Within DFT-r2SCAN, Sc4SiCBi in Cmcm is found to have a resistivity times mean free path along worst axis of 27.7 ×10⁻¹⁶ Ω m².